Calculated properties

Formula; Space group; System; Method; Width of the defect's emission band at half its height, at 300 K [eV]; Defect's Huang-Rhys factor
bixbyite In2O3; Ia-3; Co_In defect; the study of a defect (r2SCAN, along one configuration coordinate); 0.42; 8.2